DFT results

Compound; Symmetry; Functional; Remark; net magnetic moment per f.u. [μB]
Mg2HfTiO6; R3; r²SCAN; -; 0.00
CsCd3ScTe5; R3m; r²SCAN; -; 0.00
BaB2C4; Amm2; r²SCAN; -; 0.00
cesium iron oxide (Cs4FeO4); P21/c; r²SCAN+U; -; 0.00
Ru2TiGe; Fm-3m; GGA-PBE; -; 0.00
MnRu3B2C2; P-6m2; GGA-PBEsol; "doubtful; another spin order may be lower"; 1.62
spinel MgCr2S4; -; r²SCAN; -; 6.00
BaPbSi2O6; Cmcm; r²SCAN+rVV10; -; 0.00
potassium iron selenide (K2Fe3Se4); Ibam; r²SCAN; -; 0.00
iron aluminum boride (Fe4AlB4); Immm; r²SCAN; -; 6.85
rubidium calcium arsenide (RbCa2As5); Cmc21; r²SCAN+rVV10; -; 0.00
praseodymium nickel silicide (PrNiSi); P4/nmm; GGA-PBEsol; another spin order may be lower; 2.36
zinc vanadium oxide (Zn2VO4); P4122; r²SCAN; the magnetic order is undecided; 1.00
intermetallic YMg2Rh3; P4/mmm; r²SCAN; -; 0.00
copper tantalum molybdenum oxide (CuTa8Mo7O32); Fmmm; r²SCAN+U; the magnetic order is undecided; 3.00
iron platinum boride (Fe2PtB2); P4/mbm; HSE; another spin order may be lower; 5.84
Al4O5; P-1; r²SCAN; -; 0.00
intermetallic Fe3Pt4Ni2; C2/m; r²SCAN; -; 12.60
rubidium manganese chromium chloride (Rb3MnCr2Cl9); P-3m1; r²SCAN+U+rVV10; -; 13.00
vanadium osmium phosphide (VOsP); Pnma; r²SCAN; -; 0.00
IrSBr; F-43m; GGA-PBE; -; 0.00
magnesium nitride (Mg3N2); Pbcn; r²SCAN; -; 0.00
calcium nickel iridium oxide (Ca15NiIr4O24); P2; r²SCAN+U; -; 2.00
potassium gold phosphide (K5AuP2); P63/mmc; r²SCAN+rVV10; -; 0.00
iron aluminum boride (Fe3Al2B2); Cmmm; r²SCAN; the magnetic order is undecided; 0.00
thorium nickel carbide (ThNiC); P42/mmc; r²SCAN; -; 0.00
barium strontium oxide (BaSrO2); P4/mmm; HSE; -; 0.00
potassium gold oxide (K3AuO); Cmcm; r²SCAN; -; 0.00
Sr2TiMnO6; P4/mmm; r²SCAN; not the ground state; 3.03
intermetallic TiCo3Al2; P4/mmm; BEEF-vdW; another spin order may be lower; 1.05
sodium silver indium sulfide (NaAgIn2S4); R-3m; r²SCAN+rVV10; -; 0.00
Ta2Cr3B4; P21/c; r²SCAN; -; 0.00